DFT results

When Sc2MgCu3 (space group P-3m1, no. 164) is calculated with DFT (r2SCAN), the density of states at the Fermi level is 0.60 per eV per atom. We ran r²SCAN+rVV10 on EuYb2SbBr3 (space group P4/mmm, no. 123) and found that its density of states at the Fermi level is 0.093 per eV per atom. We ran DFT (r2SCAN) on TiIrPtAl (space group I-4m2, no. 119) and found that its density of states at the Fermi level is 0.13 per eV per atom. We ran DFT (r2SCAN) on Zr2TcIr (space group Fm-3m) and found that its density of states at the Fermi level is 0.22 per eV per atom. When PdPt2Cu2 (space group Cmmm) is calculated with DFT (r2SCAN), the density of states at the Fermi level is 0.75 per eV per atom. When ScTiAl6 (space group P-6m2) is calculated with DFT (r2SCAN), the density of states at the Fermi level is 0.37 per eV per atom. When BaCuAuGe2 (space group I-4m2, no. 119) is calculated with DFT (r2SCAN), the density of states at the Fermi level is 0.35 per eV per atom. When ScCoRuIn (space group F-43m) is calculated with DFT (r2SCAN), the density of states at the Fermi level is 0.77 per eV per atom. When Ti4Ru (space group R-3m, no. 166) is calculated with DFT (r2SCAN), the density of states at the Fermi level is 0.86 per eV per atom. We ran DFT (r2SCAN) on G-phase Nb6Ni16Ge7 and found that its density of states at the Fermi level is 0.64 per eV per atom. When Sr2PdBr (space group P2_1/m, no. 11) is calculated with r²SCAN+rVV10, the density of states at the Fermi level is 0.39 per eV per atom. When Mg3In4Sn2 (space group C2/c, no. 15) is calculated with DFT (r2SCAN), the density of states at the Fermi level is 0.38 per eV per atom. When Mg2Pt4ZnSi3 (space group P-4m2, no. 115) is calculated with DFT (r2SCAN), the density of states at the Fermi level is 0.33 per eV per atom. When Ba2Ag4AuGa3 (space group P-4m2, no. 115) is calculated with DFT (r2SCAN), the density of states at the Fermi level is 0.56 per eV per atom. When SnNbTe2 (space group P-6m2, no. 187) is calculated with r²SCAN+rVV10, the density of states at the Fermi level is 0.58 per eV per atom. When NaIn2PaTe4 (space group P2/m, no. 10) is calculated with r²SCAN+rVV10, the density of states at the Fermi level is 0.43 per eV per atom.